First-principles data

With r2SCAN+rVV10, we obtain for Ba3SeF3 (space group No. 148) a per-axis rms displacement of Ba atoms from equilibrium at 0 K of 0.040 angstrom, a per-axis rms displacement of Se atoms from equilibrium at 0 K of 0.045 angstrom and a per-axis rms displacement of F atoms from equilibrium at 0 K of 0.071 angstrom.
Calculations on 3R-WS2 with r2SCAN+rVV10 yield a per-axis rms displacement of W atoms from equilibrium at 0 K of 0.027 angstrom and a per-axis rms displacement of S atoms from equilibrium at 0 K of 0.043 angstrom.
Calculations on KTe3O6F (space group No. 148) with r²SCAN yield a per-axis rms displacement of K atoms from equilibrium at 0 K of 0.066 angstrom, a per-axis rms displacement of Te atoms from equilibrium at 0 K of 0.037 angstrom, a per-axis rms displacement of O atoms from equilibrium at 0 K of 0.064 angstrom and a per-axis rms displacement of F atoms from equilibrium at 0 K of 0.077 angstrom.
Calculations on Er3Cu3Sb4 (space group No. 220) with r²SCAN yield a per-axis rms displacement of Er atoms from equilibrium at 0 K of 0.036 angstrom, a per-axis rms displacement of Cu atoms from equilibrium at 0 K of 0.044 angstrom and a per-axis rms displacement of Sb atoms from equilibrium at 0 K of 0.035 angstrom.